Simulation summary

At the EAM (force field) level, TiTaMo₂ in Imm2, No. 44 shows a unit cell volume of 132.6 Å³, a number of formula units Z of 2 and a volume per atom of 16.58 Å³.
According to r2SCAN, NaLiAgSn in F4̄3m, No. 216 has a unit cell volume of 319.7 Å³ and a number of formula units Z of 4.
At the r²SCAN+rVV10 level, Ti₃Ru₂ in P4/mmm, No. 123 shows a unit-cell volume (10 atoms) of 148.2 Å³ and a volume per atom of 14.82 Å³.
According to r2SCAN, Y₃Pd₄Ge₄ in Immm, No. 71 has a unit cell volume (Z = 2) of 410.5 Å³.
At the PET-OMat-S (machine-learned potential) level, CsHAs₂MoO₉ in P2₁/c, No. 14 shows a conventional cell volume of 1001 Å³ and a number of formula units Z of 4.
According to PET-OMat-S (machine-learned potential), CuCo₂CrO₄ in C2/m, No. 12 has a volume of the conventional unit cell (Z = 2) of 168.7 Å³ and a volume per atom of 10.54 Å³.
According to r2SCAN, Nb₁₀NiSi₅ in I422, No. 97 has a unit cell volume of 512.6 Å³ and a number of atoms in the cell of 32.
At the SevenNet-0+D3(BJ) (machine-learned potential) level, GaSBr in Pmmn, No. 59 shows a volume of the unit cell of 140.8 Å³, a number of formula units Z of 2 and a volume per atom of 23.47 Å³.
According to PBEsol, Rb₂NaLiCu₂As₂ in Pm, No. 6 has a cell volume V of 210.4 Å³ and a number of formula units Z of 1.
At the LDA level, Co3Pd2Fe3 in P3m1 (remark: doubtful) shows a unit cell volume (Z = 1) of 89.55 Å³ and a volume per atom of 11.19 Å³.
At the r²SCAN+rVV10 level, Ta₄C₂PS₂ in P6₃/mmc, No. 194 shows a unit cell volume of 266.6 Å³ and a number of atoms in the cell of 18.
According to optB88-vdW, YAgIn5 in P4/mmm has a unit-cell volume (7 atoms) of 176.3 Å³.
At the r2SCAN level, HgZn₂SeTe₂ in C222, No. 21 shows a unit cell volume (Z = 2) of 311.0 Å³.
At the r²SCAN+SOC level, Ca₃Ga₂Sb₄ in C2/c, No. 15 shows a unit cell volume (36 atoms) of 1072 Å³.
According to r2SCAN, ReIr₂ in I4₁/amd, No. 141 has a cell volume of 343.7 Å³ and a number of formula units Z of 8.
At the vdW-DF-cx level, chalcocyanite (CuSO₄) shows a volume of the unit cell of 273.1 Å³ and a number of atoms in the cell of 24.
According to r2SCAN, KNaAmNbO5 in P4/nmm has a cell volume V (18 atoms) of 268.0 Å³.
According to r²SCAN+U+rVV10, Li₇CdMn₆S₇Br₇ in P3, No. 143 has a unit cell volume (Z = 1) of 656.3 Å³.
At the r²SCAN+rVV10 level, Y₂Sc₂CBr₄Cl in C2/m, No. 12 shows a cell volume of 472.0 Å³ and a number of atoms in the cell of 20.
According to HSEsol, W in Im3̄m, No. 229 has a cell volume (2 atoms) of 31.14 Å³ and a volume per atom of 15.57 Å³.
At the PBEsol level, Pb₄SSe₂Te in P2/m, No. 10 shows a unit-cell volume of 232.0 Å³ and a number of formula units Z of 1.
At the PBEsol level, RbSn₂Sb₃O₁₂ in R3̄, No. 148 shows a volume of the unit cell (hexagonal axes) of 1797 Å³ and a number of atoms in the cell of 108.
At the HSE06 level, otavite (CdCO3) in R-3c shows a volume of the unit cell (hexagonal axes) of 348.6 Å³ and a number of formula units Z of 6.
According to PET-OMat-S (machine-learned potential), In₂PAs in R3̄m, No. 166 has a volume of the unit cell (hexagonal axes) of 269.6 Å³, a number of formula units Z of 3 and a volume per atom of 22.47 Å³.
At the r²SCAN+rVV10 level, RbCoBr₃ in R3̄c, No. 167 shows a unit-cell volume (hexagonal axes, 30 atoms) of 820.5 Å³.
According to LDA, GeO₂ in I4₁/amd, No. 141 has a unit cell volume (Z = 4) of 122.9 Å³.
According to MS2, VSi in Fm3̄m, No. 225 has a unit cell volume (8 atoms) of 114.6 Å³ and a volume per atom of 14.33 Å³.
At the r2SCAN level, Ni₂P in P4₂/mnm, No. 136 shows a cell volume (Z = 2) of 81.51 Å³.
At the r²SCAN+rVV10 level, ThCu2As2 in Pnma shows a unit cell volume of 370.6 Å³ and a number of formula units Z of 4.
At the r2SCAN level, CuFe₂InSe₄ in I4̄2m, No. 121 shows a conventional cell volume of 375.5 Å³ and a number of formula units Z of 2.
At the PBEsol level, CaZn₂O₃ in Immm, No. 71 shows a unit cell volume of 137.6 Å³ and a number of atoms in the cell of 12.
According to PBEsol, cubic K2SiF6 in Fm-3m has a cell volume V (Z = 4) of 526.0 Å³.